{"formula": "m-zirconia", "case": "N substituting for O next to a H interstitial", "xc": "DFT-r2SCAN", "E(+2/0) - E_VBM [eV]": 0.93, "E(0/-2) - E_VBM [eV]": 3.71}
{"formula": "Ag2CdSiTe4", "sg": "I-42m", "case": "(001) surface, ending in half a plane of Ag over 2 Te, from the bulk band edges", "xc": "r2SCAN+rVV10", "valence band maximum below the vacuum level [eV]": 4.81}
{"formula": "Ag2KPO4", "sg": "I-42m", "xc": "DFT-r2SCAN", "conduction-band effective mass [m₀]": 0.42}
{"formula": "Al2AuSr", "sg": "Cmcm", "case": "(010)-oriented surface, terminated by Sr over 2 Al", "xc": "DFT-r2SCAN", "isotropic surface stress f (tensile positive) [N/m]": 0.3}
{"formula": "PtTiSi", "sg": "F-43m", "xc": "DFT-PBEsol", "net magnetization [μB/atom]": 0.00}
{"formula": "Li2SrGeS4", "sg": "I-42m", "case": "at 300 K", "xc": "DFT-r2SCAN", "heat-carrier mean free path (median) [nm]": 21, "median group velocity vg of the heat carriers [km s⁻¹]": 2.6, "median lifetime of heat-carrying phonons [ps]": 8.0}
{"formula": "Sn3Rb2Cl8", "sg": "C2/m", "xc": "r2SCAN+rVV10", "computed lowest direct bandgap including spin-orbit interaction [eV]": 3.09}
{"formula": "Na5H4F", "sg": "R-3m", "case": "+1% biaxial strain in the (0001) plane", "xc": "PET-MAD-S 1.6 (machine-learned potential)", "cell volume per atom [Å³ per atom]": 13.4}
{"formula": "La2Si2O7 (lanthanum disilicate)", "sg": "C2/m", "case": "native O interstitial", "xc": "r2SCAN with HSE06 band edges", "E_CBM - E(+2/+1) [eV]": 6.18, "E(+1/0) - E_VBM [eV]": 0.89, "E_CBM - E(+1/0) [eV]": 5.33, "E(0/-1) - E_VBM [eV]": 2.79, "E_CBM - E(0/-1) [eV]": 3.43}
{"formula": "a-(ZnO)0.611(In2O3)0.198(MgO)0.192", "xc": "r2SCAN+rVV10", "remark": "a learned potential made the glass", "density d [g cm⁻³]": 5.65}
{"formula": "Ti4SiN2", "sg": "Cmcm", "xc": "DFT-r2SCAN", "real part ε1 of the complex permittivity for 633 nm light": -1.8, "imaginary relative permittivity (2nk) at 633 nm": 19}
{"formula": "CrSrTl2Cl6", "sg": "P-1", "xc": "r2SCAN with spin–orbit coupling", "chromium orbital moment m_orb for the [0.41 0.43 1] spin direction [μB]": -0.031}
{"formula": "In6S7 (hexaindium heptasulfide)", "sg": "P21/m", "case": "S vacancy defect, 2e position (0.24, 0.25, 0.23), grown under conditions most conducive to this defect", "xc": "r2SCAN with HSE06 band edges", "remark": "further charges may be stable", "charge-state +2 formation energy (EF at the VB maximum) [eV]": 0.95, "charge-state +1 formation energy (EF at the VB maximum) [eV]": 1.53, "charge-state 0 formation energy (EF at the VB maximum) [eV]": 1.29, "charge-state -2 formation energy (EF at the VB maximum) [eV]": 2.69}
{"formula": "Ti0.625Zr0.375O2", "sg": "Pbca", "case": "randomly mixed alloy", "xc": "DFT-HSE06", "computed band-gap energy (incl. SOC) [eV]": 4.20, "computed band gap bowing parameter [eV]": 1.10}
{"formula": "Cd2HgO3", "sg": "R-3m", "xc": "ensemble Monte Carlo (on r2SCAN's valleys corrected by HSE06)", "remark": "with imaginary phonons left out, with the atoms held under strain", "drop in electron drift velocity from its peak to its value at twice the peak field at 600 K [%]": 37, "electron vd,max (600 K) [10⁷ cm/s]": 1.647, "field strength at which the electron drift velocity rises to 90% of its maximum (T = 600 K) [kV/cm]": 120, "electron drift mobility in the field direction from Monte Carlo simulation at 600 K [cm² V⁻¹ s⁻¹]": 130, "electric field at peak electron drift velocity at 600 K [kV/cm]": 150, "ensemble-averaged electron energy at a field of 100 kV/cm and a lattice temperature of 600 K [eV]": 0.173}
{"formula": "NpSm3Cs3S8", "sg": "R-3m", "xc": "r2SCAN+rVV10 shifted to the HSE06 gap", "refractive index for 589 nm light polarised normal to the c axis": 2.23, "refractive index along the c axis at 589 nm": 2.08}